Calculations on Heusler AlCo₂Nb (space group Fm-3m) ([001], [110] shear strain component = +3%) with r2SCAN meta-GGA yield a minimum optical phonon frequency ω_min at the Γ point (imaginary modes negative) of 214.3 cm⁻¹. With r2SCAN+rVV10, we obtain for C₁₉H₁₀BrCl₃O (space group P-1) an energy above the convex hull of 242 meV per atom, a cohesive energy per atom of 5.27 eV atom⁻¹ and a ρ_calc of 1.78 g/cm³. Calculations on TaCuRb₂Se₄ (space group Fddd) with r2SCAN+rVV10 shifted to the HSE06 gap yield a n (E ∥ a, λ = 589 nm) of 2.53, a b-axis refractive index at 589 nm of 2.35 and a refractive index along the c axis at 589 nm of 2.30. Calculations on Cl in an interstitial site at the interface between WSi₂(110) and the Si(001) substrate (1.12×10¹⁴ atoms/cm²) with r2SCAN meta-GGA (remark: another sort of site lies lower; an idealized interface; this method failed its lab check) yield a Φ_Bn of 0.62 eV and a φ_B,p of 0.16 eV. Calculations on CrThSe3 (space group Pnma) with r2SCAN meta-GGA yield a modulus of the thorium nuclear quadrupole coupling e²Qq/h of 1563 MHz and a highest Th NQR frequency of 455 MHz. Calculations on Eu₂F₅ (space group C2/c) with r2SCAN meta-GGA yield a Eu 5d PDOS at E_F (states/eV/Eu atom) of 0.018, a Eu 4f PDOS at E_F (states/eV/Eu atom) of 5.16 and a F 2p PDOS at E_F (states/eV/F atom) of 0.038. Calculations on PdRu (space group P4/nmm) with r2SCAN meta-GGA yield a Ru 4d PDOS at E_F (states/eV/Ru atom) of 1.14 and a Pd 4d PDOS at E_F (states/eV/Pd atom) of 0.66. With HSE06 hybrid DFT, we obtain for Pb₂SBr₂ (space group Cmcm) a calculated minimum direct band gap of 2.61 eV, a bandgap calculated with spin–orbit coupling (SOC) of 1.79 eV and a calculated direct band gap with SOC of 1.91 eV. With r2SCAN meta-GGA, we obtain for ZrTi2Ga4 (space group I4/mmm) an average on-site force constant of Zr of 122 N/m, an average on-site force constant of Ti of 167 N/m and an average on-site force constant of Ga of 125 N/m. With r2SCAN meta-GGA, we obtain for CdS (space group R3m) a refractive index n_⊥ for polarisation normal to c of 2.330 and an index of refraction for c-polarized light of 2.337. In the lab, CdS (P63mc) shows a refractive index of 2.44 (at 630 nm, in the basal plane). In the lab, CdS (greenockite, P63mc) shows a refractive index of 2.529 (at 589 nm, along c). Calculations on IrYSi₃ (space group I4mm) with PBEsol+SOC yield a (1/ρ)(dρ/dT) at room temperature of 0.39 % per K, a resistivity ρ at T = 77 K of 3.6 micro-ohm cm, an electrical resistivity ρ at room temperature of a 8 nm wire oriented along the most favourable of the three axes of 45 micro-ohm cm, a current-weighted MFP at room temperature of 8.4 nm, a Drude relaxation time at room temperature of 12 fs and an electronic thermal conductivity from the Wiedemann–Franz law at room temperature of 27 W/(m K). Calculations on NdAsO₃ (space group P2₁/m) with the Bethe-Salpeter equation (on r2SCAN's bands) yield a Bethe-Salpeter binding energy E_b of the first singlet exciton of 0.403 eV, a first bright exciton energy above S_1 of 67 meV, an energy of the first non-dark singlet exciton relative to the lowest singlet of 67 meV and an exciton singlet–triplet splitting of 344.2 meV.